Computed values

FeSi2 (P4/mmm), -0.8% biaxial strain in the (001) plane
functional: PET-OMat-S (machine-learned potential)
lowest optical phonon frequency at Γ (imaginary shown as negative): 214.8 cm⁻¹

Cr₅Ta (P6/mmm)
functional: hybrid DFT (HSE06)
lowest optical phonon frequency at Γ (imaginary shown as negative): 102.8 cm⁻¹

SrIr₂B₂N (I4/mmm), under an applied pressure of 5 GPa
functional: hybrid DFT (HSE06)
lowest optical phonon frequency at Γ (imaginary shown as negative): 124.9 cm⁻¹

Cd8SeTe7 (P-42m)
functional: Stillinger-Weber (force field)
lowest optical phonon frequency at Γ (imaginary shown as negative): 50.24 cm⁻¹

FeNi₂HgN (P4/mmm)
functional: SevenNet-l3i5 (machine-learned potential)
lowest optical phonon frequency at Γ (imaginary shown as negative): 79.53 cm⁻¹

TaNi (Pnma)
functional: PET-OMat-S (machine-learned potential)
lowest optical phonon frequency at Γ (imaginary shown as negative): 67.95 cm⁻¹

Hf2N2Se (P63/mmc)
functional: PET-OMat-S (machine-learned potential)
lowest optical phonon frequency at Γ (imaginary shown as negative): 52.13 cm⁻¹

HfV3C3Si (R3m)
functional: MACE-MPA-0 (machine-learned potential)
lowest optical phonon frequency at Γ (imaginary shown as negative): 100.1 cm⁻¹